Simulation summary

formula, symmetry, theory, result
CaScPu2O8, Pmmn, r²SCAN, m*_DOS (electrons) 15 m₀; CB effective density of states at room temperature 1.5e+21 cm⁻³; energy distance to the next-lowest conduction band with the same spin orientation 0.00 eV; separation between Ec↑ and Ec↓ 0.71 eV; valence-band hole effective mass 7.6 m₀; effective hole mass for density of states calculations 13 m₀
AgAuGa2S4, "I-4, #82", r²SCAN, m*_DOS (electrons) 0.14 m₀; CB effective density of states at room temperature 1.4e+18 cm⁻³; energy difference between the first and second conduction bands 1.90 eV; valence-band hole effective mass 0.87 m₀; effective hole mass for density of states calculations 1.0 m₀; NV (300 K) 2.7e+19 cm⁻³
C2H12N6O6S2Zn, "Fdd2, #43", r²SCAN+rVV10, m*_DOS (electrons) 1.5 m₀; CB effective density of states at room temperature 4.8e+19 cm⁻³; energy difference between the first and second conduction bands 0.04 eV; valence-band hole effective mass 16 m₀; effective hole mass for density of states calculations 13 m₀; NV (300 K) 1.1e+21 cm⁻³
La2NiSnO6, "R-3, #148", r²SCAN+U, m*_DOS (electrons) 3.1 m₀; CB effective density of states at room temperature 1.4e+20 cm⁻³; energy distance to the next-lowest conduction band with the same spin orientation 0.32 eV; valence-band hole effective mass 1.1 m₀; effective hole mass for density of states calculations 2.3 m₀; NV (300 K) 8.8e+19 cm⁻³